First-principles data

compound  space group  functional  result
Mn₂NiPd₆  Fmmm  r²SCAN  manganese electric field gradient (Vzz) -1.30 ×10²¹ V/m²; asymmetry parameter of the electric field gradient at Mn 0.03; abs(CQ) for Mn 10.3 MHz; highest NQR transition frequency for Mn 3.10 MHz; nickel electric field gradient (Vzz) -7.32 ×10²¹ V/m²; asymmetry parameter of the electric field gradient at Ni 0.15
Hf2Ti3Bi2  C2/m  r²SCAN  hafnium electric field gradient (Vzz) 13.0 ×10²¹ V/m²; asymmetry parameter of the electric field gradient at Hf 0.66; abs(CQ) for Hf 1057 MHz; highest NQR transition frequency for Hf 216 MHz; bismuth electric field gradient (Vzz) 23.4 ×10²¹ V/m²; asymmetry parameter of the electric field gradient at Bi 0.40
SrMg₂Zn₂Sn₂  R3̄m  r²SCAN  tin electric field gradient (Vzz) -5.28 ×10²¹ V/m²; asymmetry parameter of the electric field gradient at Sn 0.00
Ca₂NiIn₃  Pmm2  r²SCAN  nickel electric field gradient (Vzz) 2.39 ×10²¹ V/m²; asymmetry parameter of the electric field gradient at Ni 0.53; abs(CQ) for Ni 9.38 MHz; highest NQR transition frequency for Ni 4.91 MHz